Simulation summary

Calculations on CrNb12O10 (space group P4/mmm) with r²SCAN yield a net moment of 0.00 μB/atom.

With r2SCAN+rVV10, we obtain for triclinic C$_{14}$H$_{18}$O$_{3}$ (space group P1, No. 1) an energy above hull of 181 meV/atom, a cohesive energy of 4.73 eV/atom and a density of 1.33 g/cm³.

Calculations on an As-on-Ga antisite defect (AsGa) in CuPt-ordered Ga$_{0.5}$Al$_{0.5}$As (space group R3m, No. 160) with r2SCAN with HSE06 band edges yield an emission width at 300 K (hole capture at charge 0) of 0.21 eV.

Calculations on monoclinic Cd$_{3}$(TeO$_{3}$)$_{2}$Cl$_{2}$ (space group C2/m, No. 12) with r2SCAN+SOC yield a r2SCAN gap with the coupling of 3.13 eV.

Calculations on the (101) surface of Fe8Al (space group I4/mmm) (ending in 3 Fe over Fe2Al) with r²SCAN yield a surface energy of 2.34 J/m2.

With r²SCAN, we obtain for tetragonal Pd$_{2}$PtBi (space group P4/mmm, No. 123) a plasma frequency of 4.63 eV, a rms Fermi velocity of 3.99 ×10⁵ m/s, a resistivity times mean free path of 10.7 ×10⁻¹⁶ Ω m², a lowest plasma frequency of 4.14 eV, a highest plasma frequency of 4.85 eV and a resistivity times mean free path along best axis of 10.3 ×10⁻¹⁶ Ω m².

With HSE, we obtain for cubic LaScAl$_{2}$ (space group Fm$\bar{3}$m, No. 225) (lattice parameters set to LaScZn$_{2}$ values) a theoretical band gap of 0.00 eV.

With HSE, we obtain for Sr on Zn's site in Sr9Cu2Zn4O14 (space group C2/m) (site 4i at 0.4 0 0.46) a transition level above valence band (+1/0) of 0.49 eV and a transition level below conduction band (+1/0) of 3.14 eV.

With r²SCAN, we obtain for tetragonal Cu$_{2}$HgO (space group I4$_{1}$/amd, No. 141) an electron mass (in the ab plane) of 0.61 m_e and an electron mass (along c) of 0.39 m_e.

Calculations on rhombohedral ScAl(BO$_{3}$)$_{2}$ (space group R$\bar{3}$, No. 148) with r²SCAN yield an electrons per atom (filled shells, O 2p) of 5.0 and a band centre from the valence band top (filled shells, O 2p) of -2.82 eV.

With r2SCAN+rVV10, we obtain for monoclinic C$_{12}$H$_{9}$Br$_{2}$O$_{4}$P (space group Pc, No. 7) an electrons per atom (filled shells, O 2p) of 4.8, a band centre from the valence band top (filled shells, O 2p) of -4.64 eV, an electrons per atom (filled shells, Br 4p) of 5.0 and a band centre from the valence band top (filled shells, Br 4p) of -2.15 eV.

With r2SCAN+rVV10 shifted to the HSE06 gap, we obtain for C3H3F3LiNO3S (space group P2_1/c, monoclinic) an onset of direct absorption at 1 per μm of 8.18 eV, a theoretical onset above band gap of 0.04 eV, an onset of direct absorption at 10 per μm of 9.25 eV, a direct absorption at 589 nm of 0.00 per μm and an efficiency of an ideal solar cell 0.5 μm thick by direct absorption of 0.0 %.

Calculations on triclinic C$_{8}$H$_{7}$Cl$_{2}$N$_{3}$S (space group P$\bar{1}$, No. 2) with r2SCAN+rVV10 shifted to the HSE06 gap yield a refractive index at 589 nm (at 31° from a) of 1.57, a refractive index at 589 nm (at 21° from b) of 1.99 and a refractive index at 589 nm (at 36° from c) of 2.58.

Calculations on RuSb2O6 (space group P42/mnm) with r²SCAN yield a magnetisation of 0.022 T and a spin polarisation at Fermi level of -86 %.

With r²SCAN, we obtain for triclinic K$_{6}$CuSi$_{2}$O$_{8}$ (space group P$\bar{1}$, No. 2) a vibrational free energy (50 K) of 61 meV/atom, a vibrational free energy (100 K) of 58 meV/atom, a vibrational free energy (200 K) of 44 meV/atom, a vibrational free energy (298 K) of 23 meV/atom, a vibrational free energy (600 K) of -81 meV/atom and a vibrational free energy (1000 K) of -275 meV/atom.

With HSE, we obtain for tetragonal Co$_{5}$Ni (space group P4/mmm, No. 123) (remark: doubtful: the run may have ended in a false, metastable or unconverged electronic or spin state) a net moment of 1.74 μB/atom.